Task: estimate the r2SCAN result for Ca3Ni (Pnma).
Answer: energy above the convex hull 7 meV/atom, atomization energy per atom 2.78 eV/atom, DOS at the Fermi level 0.69 per eV per atom, unenhanced Sommerfeld coefficient γ 6.56 mJ/(mol K²) and ρ 2.30 g/cc

Task: estimate the r2SCAN result for Sr2Pd3Cu (R-3m).
Answer: energy above the convex hull 0.0 meV/atom, atomization energy per atom 3.84 eV/atom, DOS at the Fermi level 0.38 per eV per atom, unenhanced Sommerfeld coefficient γ 5.40 mJ/(mol K²) and ρ 7.82 g/cc